compound & space group & method & unit cell volume [Å³] & number of formula units Z & volume per atom [Å³] \\
\hline
SrCuO4 & P-1 & DFT-r2SCAN & 156.3 & 2 & 13.03 \\